formula; symmetry; system; theory; remark; result
Ti2IBrCl2; Pmn21; -; r2SCAN+U+rVV10; -; "in-plane conduction-band effective mass 5.1 mₑ; m*_DOS (electrons) 6.7 mₑ; effective density of states for electrons at T = 300 K 4.4e+20 per cm³; E(next same-spin CB) − E(lowest CB) 0.00 eV; hole effective mass 11 mₑ; in-plane hole mass 7.4 mₑ"
Zr2CoAs; P21/m; -; r²SCAN; -; "shear modulus of elasticity 80.6 GPa; Young's modulus (Y) 202 GPa; Poisson's ratio ν 0.25; ρ 7.41 g cm⁻³; bulk modulus 136 GPa; universal anisotropic index 0.30"
Na3LiF4; Cmmm; -; HSE06; -; "calculated minimum direct band gap 9.01 eV; calculated Eg^SOC 8.99 eV"
yttrium oxyfluoride (YOF); Pbca; -; r²SCAN; -; "m*_DOS (electrons) 1.9 mₑ; effective density of states for electrons at T = 300 K 6.8e+19 per cm³; CB1–CB2 separation 0.07 eV; hole effective mass 1.8 mₑ; density-of-states mass md* for holes 4.5 mₑ; valence band effective density of states Nv at 300 K 2.4e+20 per cm³"
TiNi5; Cmmm; -3% uniaxial strain along [001], other dimensions held; r2SCAN+rVV10; -; "N(E) within ~0.2 eV of EF 0.981 states/eV per atom; E_strained − E_unstrained 9.571 meV per atom; σ_uniaxial (tensile > 0) -9.742 GPa"
C20H12FeN8Pd; P-1; electron transport; HSE06 with spin–orbit coupling; The electrons are so heavy that they may hop rather than move in bands, which the calculation assumes; "peak relaxation-time-normalized power factor at 300 K 1.9 ×10¹⁰ W/(m K² s); peak relaxation-time-normalized power factor at 600 K 1.1 ×10¹⁰ W/(m K² s); peak relaxation-time-normalized power factor at 900 K 0.89 ×10¹⁰ W/(m K² s)"
Ca3Ga4Si2; C2/m; -; r²SCAN; -; formation energy -0.57 eV atom⁻¹
Cs2Pt3S4; Fmmm; -; r2SCAN with spin–orbit coupling; -; intrinsic carrier concentration at 900 K 1.4e+16 per cm³
skutterudite IrAs3(100) on a kesterite-type Cu2ZnGeTe4(001) substrate; -; -; r2SCAN+rVV10; -; "work per unit area to separate the interface into two free surfaces 1.23 J/m2; shortest interatomic distance across the interface 2.43 Å"
Au7P10I; P-31m; -; HSE06; -; calculated band gap 0.95 eV
WFe2Ni; I-4m2; -; PBEsol; -; "N(E) within ~0.4 eV of EF 0.916 states/eV per atom; spin polarization around the Fermi energy -10.13 %; max. atomic spin moment ms 1.787 Bohr magnetons"
Cu2SbBr6; C2/m; -; r2SCAN+U+rVV10; -; "mean Bader basin volume V_Bader of Cu 14.6 Å³; mean Bader basin volume V_Bader of Sb 19.9 Å³; mean Bader basin volume V_Bader of Br 34.6 Å³"
RhAsS; Pmn21; -; r2SCAN shifted to the HSE06 gap; -; "refractive index n along [100] at λ = 589 nm 5.07; refractive index at 589 nm for light polarized along b 5.26; refractive index at 589 nm for light polarized along c 4.80"
CsZnTlF4; I4mm; -; r²SCAN; -; lowest optical-branch frequency at the BZ center (negative for an imaginary mode) 36.44 1/cm
SrBiS2Cl; C2/m; -; r²SCAN; -; direction-averaged hole mass mh (harmonic mean) 2.853 mₑ
TiSnGeO6; P-31c; at 600 K; r²SCAN; -; "50% thermal conductivity accumulation frequency 79 1/cm; 90% thermal conductivity accumulation frequency 239 1/cm"